{"compound": "Al2PSb", "space_group": "#122", "system": "under uniaxial strain of -1.6% in the [100] direction", "method": "HSE06", "calculated smallest direct gap [eV]": 1.865, "hole mass (harmonic mean over directions) [m_e]": 0.305, "energy relative to the unstrained cell [meV/atom]": 1.474, "uniaxial stress, positive in tension [GPa]": -1.176}
{"compound": "SnGeCl4", "space_group": "#12", "method": "r²SCAN + spin-orbit coupling", "valence spin splitting [meV]": 0.00, "valence spin splitting coefficient α [eV Å]": 0.00, "conduction spin splitting [meV]": 0.00, "conduction spin splitting coefficient α [eV Å]": 0.00}
{"compound": "NiAl3", "space_group": "C2/m", "system": "+2% uniaxial strain along [100], other dimensions held", "method": "MEAM (force field)", "lowest optical phonon at the zone centre (negative if imaginary) [cm⁻¹]": 146.5}
{"compound": "cubic Mg3NF3(100)/cubic GeTe(100) heterojunction", "method": "r²SCAN+rVV10 with HSE06 band edges", "valence offset (film less substrate) [eV]": -4.00, "conduction offset (film less substrate) [eV]": 1.20}
{"compound": "lithium aluminum nitride (Li3AlN2)", "space_group": "#206", "method": "r²SCAN with HSE06 band edges", "p type limit above valence band [eV]": 0.74, "n type limit below conduction band [eV]": 0.64}
{"compound": "GeSi3O8", "space_group": "#154", "system": "O_{i}, at the allowed chemical potentials that minimize its formation energy", "method": "r²SCAN with HSE06 band edges", "formation energy with Fermi level at valence band top (charge +2) [eV]": 2.38, "formation energy with Fermi level at valence band top (charge +1) [eV]": 1.83, "formation energy with Fermi level at valence band top (charge 0) [eV]": 3.22, "formation energy with Fermi level at valence band top (charge -1) [eV]": 6.87, "formation energy with Fermi level at valence band top (charge -2) [eV]": 11.50}
{"compound": "In5AlN4P2", "space_group": "#156", "system": "under uniaxial strain of -1% in the [11-20] direction", "method": "r2SCAN", "lattice constant a [Å]": 3.663, "lattice constant c [Å]": 18.32, "density [g/cm³]": 5.650, "mean distance to the nearest neighbour [Å]": 2.165, "shortest distance from N to its first shell of neighbours [Å]": 1.854, "longest distance from N to its first shell of neighbours [Å]": 2.216}
{"compound": "Ba2RhVO6", "space_group": "Fm-3m", "system": "on the lattice of Ba2RhTaO6", "method": "HSE06", "calculated band gap [eV]": 1.5}